Simulation summary

compound & symmetry & case & theory & result \\
\hline
Ag2CdGeTe2Se2 & Fmm2 & - & r2SCAN+rVV10 & convex hull distance ΔE$_{hull}$ 44 meV/atom; cohesive energy 3.00 eV/atom; D(E$_F$) 0.004 per eV per atom; band-structure Sommerfeld coefficient γ$_{band}$ 0.08 mJ/(mol K²); theoretical density 5.88 g/cm3; formation energy E$_f$ calculated with spin–orbit coupling (SOC) -0.234 eV/atom \\
Ag$_4$CuI$_5$ & I$\bar{4}$ & element: Ag & r2SCAN+rVV10, harmonic & ω$_{upper}$/ω$_{lower}$ of the lowest phonon gap (r2SCAN, 1 if none) 1.09; E$_{ZPE}$ (r2SCAN) 15.3 meV/atom; phonon entropy at 298 K calculated with r2SCAN 541 J/(mol K); r2SCAN Ag-projected mean phonon frequency ⟨ω⟩ 68 1/cm; ⟨F⟩_Ag (r²SCAN) 41 N/m; RMS displacement of Ag along one axis at 0 K (r2SCAN) 0.063 Å \\
La$_4$BiTeS$_2$ & Imma & - & r2SCAN+rVV10 & convex hull distance ΔE$_{hull}$ 45 meV/atom; cohesive energy 5.50 eV/atom; D(E$_F$) 0.50 per eV per atom; band-structure Sommerfeld coefficient γ$_{band}$ 9.52 mJ/(mol K²); theoretical density 6.64 g/cm3; formation energy E$_f$ calculated with spin–orbit coupling (SOC) -1.983 eV/atom \\
AuIr$_2$Te$_4$ & Fd$\bar{3}$m & - & r2SCAN+rVV10 & convex hull distance ΔE$_{hull}$ 29 meV/atom; cohesive energy 4.41 eV/atom; D(E$_F$) 0.48 per eV per atom; band-structure Sommerfeld coefficient γ$_{band}$ 7.98 mJ/(mol K²); theoretical density 10.34 g/cm3; formation energy E$_f$ calculated with spin–orbit coupling (SOC) -0.261 eV/atom \\